Computed values

## WZ InP
GFN1-xTB (tight binding) results
unit cell volume: 106.8 Å³
number of atoms in the cell: 4

## MoIr<sub>3</sub> (Pm-3m, #221)
DFT-LDA results
unit cell volume: 55.78 Å³
number of atoms in the cell: 4
volume per atom: 13.95 Å³

## HfCo<sub>4</sub>Cd<sub>8</sub> (I4/mmm, #139)
GGA-PBE results
unit cell volume (26 atoms): 468.0 Å³
volume per atom: 18.00 Å³

## PbHfF8 (I-4m2)
r²SCAN results
unit cell volume: 250.4 Å³
number of formula units Z: 2

## Ce<sub>2</sub>Tc (Pnma, #62)
r²SCAN results
unit cell volume (12 atoms): 301.1 Å³

## BaBi<sub>2</sub>Sb (P4<sub>2</sub>/mmc, #131)
r²SCAN results
unit cell volume: 291.9 Å³
number of atoms in the cell: 8

## PbMg<sub>2</sub>O<sub>4</sub> (Imma, #74)
r²SCAN results
unit cell volume (112 atoms): 1341 Å³

## Ni<sub>5</sub>CuAl<sub>2</sub> (I4/mmm, #139)
r²SCAN results
unit cell volume (16 atoms): 177.3 Å³

## spinel MgCr<sub>2</sub>S<sub>4</sub>
r²SCAN results
unit cell volume (Z = 8): 1054 Å³

## Ca<sub>2</sub>ZnSeO<sub>6</sub> (R-3, #148)
HSE results
unit cell volume (hexagonal axes, Z = 3): 328.7 Å³
volume per atom: 10.96 Å³

## Zr<sub>8</sub>O (P-3m1, #164)
r²SCAN results
unit cell volume (Z = 1): 188.8 Å³

## InSe (C2/m)
vdW-DF3-opt2 results
unit cell volume (Z = 12): 800.4 Å³